DFT results

- EuPt2 in Fd-3m: r²SCAN g(EF) 1.00 per eV per atom
- SiH₈ in I-4m2, tetragonal, at 1 GPa: HSE06+D3 calculated direct band gap 8.490 eV, reciprocal of the direction-averaged inverse hole effective mass 2.374 m_e
- Sc₈Zr₂ZnHg in I4/mmm, tetragonal, +1% axial strain in the [110] direction: r²SCAN density of electronic states g(E) within roughly 0.4 eV on either side of the Fermi level 1.282 states/eV per atom, strain energy 0.416 meV/atom, uniaxial tensile stress (negative in compression) 0.653 GPa
- MnPt₃Al₂ in P4/mmm, tetragonal, Ga replacing Pt (Ga(Pt)) (next to 8 Al and 4 Pt), 1-in-12 replacement: GGA-PBEsol density of electronic states g(E) within roughly 0.4 eV on either side of the Fermi level 0.348 states/eV per atom, net magnetic moment of the simulation cell (spin only) 0.000 Bohr magnetons, highest spin moment of any atom 3.707 Bohr magnetons
- BaAu₂SnS₄ in C222₁, orthorhombic, F replacing S (F(S)), Wyckoff 8c, x = 0.22, y = 0.32, z = 0.01: r2SCAN+rVV10 with HSE06 band edges (remark: further charges may be stable) (+1/−1) charge transition level above the VBM 0.52 eV, (+1/−1) charge transition level below the CBM 0.96 eV
- C₁₇H₁₃ClFNO₃ in P-1, triclinic: r2SCAN+rVV10 shifted to the HSE06 gap index of refraction at 589 nm along a principal axis tilted 30° from a 1.62, principal index of refraction at λ = 589 nm with vibration direction 39° from c 1.84, index of refraction at 589 nm along a principal axis tilted 9° from b 1.90
- La₃Rh₄Bi₂Sb₂ in P-3m1, trigonal: r²SCAN g(EF) 0.49 per eV per atom
- Sr₂ZnInN in P2₁/m, monoclinic: r2SCAN+rVV10 electric field gradient Vzz at Zn -14.0 ×10²¹ V/m², (Vxx − Vyy)/Vzz at the Zn site 0.45, absolute value of the nuclear quadrupole coupling constant of zinc 41.3 MHz, highest ν_NQR(Zn) 11.9 MHz, electric field gradient Vzz at In -20.0 ×10²¹ V/m², (Vxx − Vyy)/Vzz at the In site 0.20
- PdF₅ in C2/c, monoclinic: r2SCAN+rVV10 bulk modulus divided by modulus of rigidity 1.68, compressional wave velocity 3.36 km s⁻¹, sound velocity vT (shear mode) 1.93 km s⁻¹, average sound velocity 2.15 km s⁻¹, Debye temperature TD 279 K, minimum lattice thermal conductivity κ_min 0.76 W m-1 K-1
- Rb₂La₂US₆ in C2/m, monoclinic: r2SCAN+rVV10 electron DOS mass mde 14 m_e, conduction-band effective DOS at 300 K 1.3e+21 per cm³, spacing of the two lowest conduction bands in the spin channel of the CBM 0.20 eV, hole DOS mass mdh 21 m_e, valence-band effective DOS at 300 K 2.4e+21 per cm³, energy separation to the next valence band of the same spin 0.01 eV
- TaNb₆Mo₅ in Cmmm, orthorhombic: r²SCAN unscreened Drude plasma frequency ħω_p 6.72 eV, minimum unscreened ħω_p over polarizations 6.15 eV, lowest plasmon energy 10.74 eV, −ε1/ε2 at 633 nm 0.15, solar absorptance of an opaque sample 31 %, visible light transmittance of a 10 nm film 19 %
- MoRhIr₂ in Ama2, orthorhombic: r²SCAN real relative permittivity (n² − k²) at 633 nm 11, Im(ε) at 633 nm 48
- Cu₂AuGaS₄ in I-42m, tetragonal: r²SCAN bulk modulus 85 GPa
- AlNbO4 in P2/c, +1% biaxial strain in the (100) plane: GGA-PBEsol frequency of the lowest Γ-point optical mode (negative values denote imaginary frequencies) 148.8 cm⁻¹, mean high-frequency relative permittivity 5.050, n_avg (long-wavelength limit, mean over directions) 2.247
- Cr₃TiTe₈ in R-3m, rhombohedral: r2SCAN+rVV10 net moment μ_net of the free-standing layer 7.66 μB per formula unit, monolayer thickness excluding van der Waals radii 3.42 angstrom, layer strain upon isolation from the bulk -1.9 %, interlayer distance in the bulk crystal 6.64 angstrom, shortest interatomic distance between layers 3.95 angstrom
- Mg₂Cd₅STe₆ in Cm, monoclinic, Se replacing Te (Se(Te)) (site 5 of 6), 1-in-12 replacement: MACE-MPA-0 (machine-learned potential) substitution energy E_sub -0.36 eV
- P2₁/c MoO₂(10-1) on R-3m GeSb₂Te₄(0001): r2SCAN+rVV10 minimum interfacial distance 3.14 angstrom, interface dipole 0.04 eV
- (010)-oriented C₂H₂AgClN₂S₂ surface in P2₁2₁2₁, orthorhombic, top layer H, then S, N and C, from the bulk band edges: r2SCAN+rVV10 VBM depth below vacuum 5.61 eV
- V3CuN in Pm-3m: optB86b-vdW (remark: without LO-TO splitting) highest Γ-point phonon frequency 770 cm⁻¹
- Fe2B7 in Pbam, (110) surface, ending in FeB3 over 4 B: r²SCAN work function 5.54 eV
- ZrFe₆Ge₄ in R-3m, rhombohedral: r²SCAN (remark: metallic, and in good metals electrons carry most of the heat) bulk modulus divided by modulus of rigidity 2.43, compressional wave velocity 5.38 km s⁻¹, sound velocity vT (shear mode) 2.78 km s⁻¹, average sound velocity 3.11 km s⁻¹, Debye temperature TD 387 K, minimum lattice thermal conductivity κ_min 1.1 W m-1 K-1
- ZrSiSe (zirconium silicon selenide) in P4/nmm, tetragonal: r²SCAN imaginary part of the dielectric constant due to interband transitions at 3 eV 13, imaginary part of the dielectric constant due to interband transitions at 5 eV 13
- VB₂O₄ in C2/c, monoclinic, temp. 600 K: r2SCAN+U lattice contribution to the thermal conductivity along a within one grain of size 100 nm 11 W m-1 K-1, single-grain lattice thermal conductivity κl (b axis, 100 nm grain) 13 W m-1 K-1, lattice thermal conductivity along the c axis within a single 100 nm grain 16 W m-1 K-1
- α-aluminum oxide, Ru replacing Al (Ru(Al)): HSE (remark: further charges may be stable) ZPL (h⁺ capture at q = -1) 4.38 eV, structural relaxation energy after a defect of charge -1 captures a hole 1.08 eV, mean phonon energy Eph for capture of a hole by the -1 charge state 91 meV, lower-bound estimate of the Huang–Rhys parameter S for hole trapping in charge state -1 11.8, classical hole capture barrier from the configuration coordinate diagram (initial charge -1) 2.52 eV, PL band maximum ħω_max for radiative capture of a VBM hole in charge state -1 3.30 eV
- Y₂LuScO₆ in P-6m2, hexagonal: SCAN+rVV10 reciprocal of the direction-averaged inverse hole effective mass 1.070 m_e
- AuNiSb in F-43m, cubic, neutral Au vacancy (V(Au)), relative to the pure elements, supercell of 24 atoms: GGA-PBEsol formation enthalpy 0.73 eV
- C14H26PdO6 in P-1: HISS (remark: doubtful) reciprocal of the direction-averaged inverse hole effective mass 5.320 m_e
- MoSb₂O₆ in P-1, triclinic: r²SCAN average Bader charge of Mo 2.84 e, average Bader charge of Sb 2.03 e, average Bader charge of O -1.15 e
- Fr₂AuBr₇ in I4/mmm, tetragonal: r2SCAN+rVV10 ΔE_hull 0.0 meV/atom, volumetric mass density 5.50 g/cm³, energy of formation including the spin-orbit interaction -0.965 eV/atom
- RbBe₂P₃O₁₀ in C2/c, monoclinic, mobile electrons: r2SCAN+SOC Seebeck coefficient S at T = 900 K and doping concentration 1e+18 cm⁻³ -558 μV K⁻¹, Seebeck coefficient S at T = 900 K and doping concentration 1e+19 cm⁻³ -361 μV K⁻¹, Seebeck coefficient S at T = 900 K and doping concentration 1e+20 cm⁻³ -176 μV K⁻¹
- Ba₂CaSnS₄ in P2/m, monoclinic, mobile electrons: r2SCAN+SOC Seebeck coefficient S at T = 300 K and doping concentration 1e+18 cm⁻³ -492 μV K⁻¹, Seebeck coefficient S at T = 300 K and doping concentration 1e+19 cm⁻³ -301 μV K⁻¹, Seebeck coefficient S at T = 300 K and doping concentration 1e+20 cm⁻³ -136 μV K⁻¹, Seebeck coefficient S at T = 300 K and doping concentration 1e+21 cm⁻³ -37 μV K⁻¹
- Ca3Ir4Al7 in C2/m: r²SCAN (ρλ)_max (worst transport axis) 31.8 ×10⁻¹⁶ Ω m²